- TlMgGaF6 (Imma): r²SCAN unit-cell volume 526.3 Å³, number of atoms in the cell 36, volume per atom 14.62 Å³